TlNi(CO3)2 (R-3) | r²SCAN+U shifted to the HSE06 gap | theoretical absorption edge offset above E_g: 0.23 eV | photon energy hν at the 10 per micron onset of direct absorption: 1.17 eV | absorption coefficient at 589 nm from direct transitions: 0.00 per μm | maximum theoretical PV efficiency for a 0.5-micrometer-thick absorber (direct absorption only): 15.4 %
Ba4PuRu3O12 (R-3m) | r²SCAN+U | Bader volume averaged over Ba sites: 22.9 Å^3 | Bader volume averaged over Pu sites: 15.1 Å^3 | Bader volume averaged over Ru sites: 10.3 Å^3 | Bader volume averaged over O sites: 12.9 Å^3
Rb2NpO4 (I4/mmm) | Boltzmann equation in r²SCAN+rVV10 | r2SCAN BTE coherent share of κ_lat at 300 K: 4.03 % | mean phonon Γ/ω at 300 K (r2SCAN BTE): 2.49 %
KVO2(SO4) (P2_12_12_1) | r2SCAN | phonon cutoff frequency: 1296 1/cm | highest Γ-point LO phonon wavenumber: 1296 1/cm | phonon band center: 452 1/cm | Debye temperature Θ_D based on the mean phonon frequency ⟨ω⟩: 867 K | widest phononic band gap: 96 1/cm | zero-point energy (ZPE): 84.0 meV per atom